Calculated properties

With r2SCAN+rVV10, we obtain for Cs12O3Te2 [P2_1/m] (remark: the magnetic order is undecided) a magnetic moment of 0.08 μB per atom.
With r²SCAN, we obtain for ScNbVMn3 intermetallic [P6_3mc] a magnetic moment of 0.61 μB per atom.
With r2SCAN+rVV10, we obtain for platinum indium selenide (PtIn2Se5) [I4_1/amd] a magnetic moment of 0.00 μB per atom.
With r²SCAN, we obtain for cobalt manganese sulfide (Co5MnS8) [F-43m] a magnetic moment of 0.14 μB per atom.